Simulation summary

| compound | space group | method | extinction coefficient κ of the film at a wavelength of 365 nm | 365 nm refractive index (RI) of the film |
|---|---|---|---|---|
| Au3 Ga2 Y1 | #12 | r2SCAN, with independent particles | 2.61 | 1.83 |
| Bi3 Te1 Y4 | #139 | r2SCAN, with independent particles | 1.96 | 2.98 |
| Ag2 Hf1 In1 | #225 | r2SCAN, with independent particles | 2.73 | 2.95 |
| Al1 Y1 Zn1 | #194 | r2SCAN, with independent particles | 2.39 | 2.80 |
| HfNbB2 | Amm2 | r2SCAN, with independent particles | 2.26 | 3.21 |